When n-type conduction in Ca2CrN3 (space group P-1, #2) is calculated with HSE06+SOC, the peak relaxation-time-normalized power factor at room temperature is 10 ×10¹⁰ W/(m K² s), the peak relaxation-time-normalized power factor at 600 K is 27 ×10¹⁰ W/(m K² s) and the peak relaxation-time-normalized power factor at 900 K is 38 ×10¹⁰ W/(m K² s).